crystal, symmetry, theory, result
TiNbSn2Sb2, P4mm, DFT-r2SCAN, unit cell volume 131.4 Å³; number of atoms in the cell 6
CaSc2Si2, P4mm, DFT-PBEsol, unit cell volume (Z = 1) 144.9 Å³; volume per atom 28.98 Å³
wurtzite mercury telluride, -, HSE06+D3, unit cell volume 133.9 Å³; number of formula units Z 2
PbSrSn2Se6, Imm2, DFT-r2SCAN, unit cell volume 568.1 Å³; number of atoms in the cell 20
diamond (carbon), -, DFT-PBEsol, unit cell volume 44.88 Å³; number of atoms in the cell 8
NiNb2S4Se2, C2/m, r²SCAN+D3(BJ), unit cell volume (18 atoms) 353.3 Å³
NbPd, P4/nmm, HISS, unit cell volume 65.28 Å³; number of atoms in the cell 4; volume per atom 16.32 Å³
Ba3Ca3InBiO2, P-4m2, DFT (LDA), unit cell volume (Z = 1) 258.9 Å³
chalcopyrite-type CuPN2, -, GAM, unit cell volume 160.7 Å³; number of formula units Z 4
Ti3MoWAl, I4/mmm, DFT-HSE06, unit cell volume 383.8 Å³; number of formula units Z 4
TiS3, P21/m, r²SCAN+rVV10, unit cell volume 148.6 Å³; number of atoms in the cell 8
Pt3SiGe, Cmcm, HISS, unit cell volume 306.3 Å³; number of formula units Z 4
tetragonal SrSnO3, I4/mcm, SevenNet-0 (machine-learned potential), unit cell volume (20 atoms) 275.2 Å³
brookite (titanium dioxide), -, DFT-r2SCAN, unit cell volume 257.3 Å³; number of atoms in the cell 24
MgCdZn2O4, R3m, DFT-r2SCAN, unit cell volume (hexagonal axes) 308.0 Å³; number of atoms in the cell 24; volume per atom 12.83 Å³
LaCoAl5, P4/mmm, DFT-HSE06, unit cell volume 128.2 Å³; number of formula units Z 1